{"compound": "Co2HfZn", "space_group": "Fm-3m, No. 225", "method": "r2SCAN", "unit cell volume (16 atoms) [Å³]": 217.0}
{"compound": "orthorhombic PSi", "method": "PBEsol", "conventional cell volume (Z = 24) [Å³]": 975.4}
{"compound": "BaCu2Si2", "space_group": "I4/mmm, No. 139", "method": "r2SCAN", "volume of the conventional unit cell (Z = 2) [Å³]": 188.5, "volume per atom [Å³]": 18.85}
{"compound": "Al2InN6Y3", "space_group": "Cm, No. 8", "method": "PBEsol", "volume of the conventional unit cell (Z = 2) [Å³]": 342.3}
{"compound": "Co2NiPd", "space_group": "P21/m, No. 11", "method": "MACE-MPA-0 (machine-learned potential)", "unit cell volume (Z = 2) [Å³]": 97.96}
{"compound": "Mo2Se6W", "space_group": "Cmcm, No. 63", "method": "r2SCAN", "volume of the conventional unit cell [Å³]": 782.3, "number of atoms in the cell": 36}
{"compound": "Cu2PbSn3", "space_group": "Pn-3m, No. 224", "method": "PBEsol", "conventional cell volume (Z = 2) [Å³]": 269.3, "volume per atom [Å³]": 22.44}
{"compound": "Bi2CdRb2Zn", "space_group": "P-6m2, No. 187", "method": "r2SCAN", "unit-cell volume (6 atoms) [Å³]": 230.2}
{"compound": "GeMnSr", "space_group": "P4/nmm, No. 129", "method": "r²SCAN+rVV10", "unit cell volume (Z = 2) [Å³]": 161.0, "volume per atom [Å³]": 26.84}
{"compound": "LuAl2Ga6", "space_group": "P6/mmm", "method": "r²SCAN-L", "conventional cell volume [Å³]": 161.4, "number of atoms in the cell": 9}
{"compound": "HfMo4N2Si", "space_group": "P-6m2, No. 187", "method": "SevenNet-0 (machine-learned potential)", "unit cell volume [Å³]": 109.7, "number of atoms in the cell": 8}
{"compound": "Hf3TiPt4Sn4", "space_group": "P-43m", "method": "r2SCAN", "unit cell volume [Å³]": 251.0, "number of atoms in the cell": 12}